DFT results

MgRu2O6 (space group P-31m) by r²SCAN shifted to the HSE06 gap => theoretical absorption onset relative to the band gap 0.04 eV, threshold energy for direct absorption of 10 per micrometer 2.38 eV, coefficient of direct absorption for 589 nm light 1.9 per μm, ideal PCE at 0.5 μm absorber thickness (direct transitions only) 21.2 %
Li3TaO4 (trilithium tantalate) (space group P2/c, #13) by r2SCAN => Fröhlich α (electrons) 6.19, Fröhlich coupling constant α for holes 5.72, effective LO phonon energy ħω_LO 81 meV
Yb3Rh3Ga8 (space group Immm) by r2SCAN => worst-axis resistivity scaling figure of merit ρ_0 × λ 28.3 ×10⁻¹⁶ Ω m²
YHfPt4Ga2 (space group P-6m2, #187) by r2SCAN => number of 4s electrons per gallium atom in filled states 1.2, barycentre of the filled part of the Ga 4s band referenced to the Fermi energy -7.22 eV, number of 4p electrons per gallium atom in filled states 2.3, barycentre of the filled part of the Ga 4p band referenced to the Fermi energy -3.68 eV
Bi3SbTe6 (space group R-3m, #166), bismuth vacancy, in the growth that favours it most by r²SCAN+rVV10 with HSE06 band edges => E_f(q = +3, E_F = E_VBM) 1.58 eV, E_f(q = +2, E_F = E_VBM) 1.37 eV, E_f(q = +1, E_F = E_VBM) 1.07 eV, E_f(q = 0, E_F = E_VBM) 1.69 eV, E_f(q = -3, E_F = E_VBM) 1.78 eV
Ga4SnO7 (space group Pmn2_1, #31), antimony dopant on a tin site, in the growth that favours it most by r²SCAN with HSE06 band edges (remark: further charges may be stable) => E_f(q = +1, E_F = E_VBM) -0.96 eV, E_f(q = 0, E_F = E_VBM) 1.71 eV, E_f(q = -1, E_F = E_VBM) 5.27 eV
RbTbSe2 (space group R-3m, #166) by r²SCAN+rVV10 => average partial charge on rubidium by Bader partitioning 0.79 e, average partial charge on terbium by Bader partitioning 1.90 e, average partial charge on selenium by Bader partitioning -1.34 e
Mg6SnO8 (space group Fm-3m), Al on Sn's site by r²SCAN with HSE06 band edges (remark: further charges may be stable; The perfect crystal gains by a distortion that a defect or a carrier set off in another calculation, so it is probably unstable at 0 K, and these numbers are for the undistorted form) => spectral width of the emission at T = 300 K (e⁻ capture, initial q = 0) 0.80 eV
CeTa3Se6 (space group P6_322, #182) by HSE06 => theoretical min. direct gap 0.91 eV
AgZnGaTe3 (space group Cm, #8), silver vacancy, in the growth that favours it most by r²SCAN+rVV10 with HSE06 band edges => defect formation energy at mid-gap -0.01 eV
MgAu2Se4 (space group I41/a) by PBEsol => atomic volume 22 A^3/atom
Ti2Ru4BeSi (space group I41/amd) by r2SCAN => increase in Raman shift of the highest-energy Raman-allowed mode under a linear compression of 1% 23.5 cm-1
Fe3Rh4Ga (space group P4/mmm) by r2SCAN => modulus of rigidity 86.1 GPa, Young's modulus 228 GPa, Poisson's ratio ν 0.32, mass per unit volume 10.1 g/cc, bulk modulus B 215 GPa, elastic anisotropy (universal index) 0.70
Sr2LaYO8 (space group Cm, #8) by PBEsol => atomic volume 15 A^3/atom
BaEuCu2Se2F2 (space group P4mm, #99), +2% biaxial strain in the (001) plane by HSE06 => largest single-site spin moment (m_max) 6.719 μ_B
Mg2SiO4 (dimagnesium silicate) (space group P-3m1, #164) by r²SCAN shifted to the HSE06 gap => refractive index at 589 nm (E ⊥ c) 1.63, refractive index n_c at 589 nm 1.65 [measured: Mg2SiO4 (olivine): refractive index 1.651 (at 589 nm, mean index); Mg2SiO4 (orthorhombic, Pnma): refractive index 1.65 (at 589 nm)]
Nb2W3Mo2 (space group R-3m, #166) by r2SCAN => bulk elastic modulus 265 GPa
Sc2SiS (space group Cmcm, #63) by r2SCAN => temperature coefficient of resistivity at 300 K 0.39 % per K, 77 K resistivity 4.1 micro-ohm cm, lowest 8 nm nanowire resistivity among the three axes at 300 K 42 micro-ohm cm, 300 K current-weighted mean free path of conduction electrons 6.0 nm, Drude lifetime τ_D at T = 300 K 14 fs, carrier thermal conductivity at 300 K according to the Wiedemann–Franz law 19 W/mK
Y5MgZn4 (space group P4/mmm, #123) by r2SCAN => atomic volume 24 A^3/atom
K2NpW3O12 (space group R-3m, #166) by r2SCAN => E above hull 75 meV per atom, cohesive energy E_c 6.08 eV atom⁻¹, mass per unit volume 5.96 g/cc, E_form (SOC) -2.519 eV atom⁻¹
Ca2Co3O8 (space group C2/m), Fe substituting for Co (site 1 of 2), 1 in 6 by HSE06 => N(E) within ~0.4 eV of E_F 0.083 states/eV per atom, spin polarization near E_F -99.96 %, M_tot per cell 7 μ_B, largest single-site spin moment (m_max) 2.750 μ_B
Ti3Ni2Ag3 (space group P-62m, #189) by MACE-MPA-0 (machine-learned potential) => lowest zone-center optical phonon frequency (negative if imaginary) 72.33 cm-1
C14 TaCo2 (space group P63/mmc) by r²SCAN + spin-orbit coupling => MAE/V -2.04 MJ/m³, E_MCA -0.25 meV per magnetic atom, μ₀M_spin 0.96 T
TiNbB2 (space group Amm2, #38) by r2SCAN => λ_ep⟨(ħω)²⟩ in r²SCAN, including any correction for spin–orbit coupling 773 meV², Allen-Dynes logarithmic average frequency ω_ln (r2SCAN, any SOC correction included) 39.6 meV, pair-breaking current density in the absence of defects 0.00 MA/cm²